Within r²SCAN, Li3AgCr2O8 (P-4) is found to have a unit cell volume of 186.6 Å³ and a number of formula units Z of 1.
Ti2AuC MAX phase was studied in r²SCAN, where its unit cell volume (8 atoms) equals 110.7 Å³ and its volume per atom equals 13.84 Å³.
Within GGA-PBE, ordered Ta0.5Nb0.5C (P-6m2) is found to have a unit cell volume of 52.79 Å³ and a number of atoms in the cell of 4.
Ca2ZrSnPN3 (Pm) was studied in GGA-PBEsol, where its unit cell volume equals 124.8 Å³ and its number of formula units Z equals 1.
hexagonal WC (P-6m2) was studied in BLYP, where its unit cell volume (2 atoms) equals 21.82 Å³.
HgZn3SeTe3 (R3m) was studied in vdW-DF2, where its unit cell volume (hexagonal axes, 24 atoms) equals 783.3 Å³ and its volume per atom equals 32.64 Å³.
HfZrB4 (P6/mmm) was studied in PET-OMAD-S (machine-learned potential), where its unit cell volume equals 59.52 Å³, its number of formula units Z equals 1 and its volume per atom equals 9.920 Å³.
Within GGA-PBEsol, BeRu3Ti4 (Im-3m) is found to have a unit cell volume (Z = 2) of 221.4 Å³.
inverse perovskite Ca3SnO was studied in DFT-LDA, where its unit cell volume (5 atoms) equals 104.8 Å³.
Within GGA-PBEsol, Ag2CuIn (P3m1) is found to have a unit cell volume of 67.60 Å³ and a number of atoms in the cell of 4.
Within r²SCAN, NaMgNbO4 (P3) is found to have a unit cell volume of 243.2 Å³ and a number of atoms in the cell of 21.
Within r²SCAN, Ca5V3O13 (P63/m) is found to have a unit cell volume of 580.4 Å³ and a number of formula units Z of 2.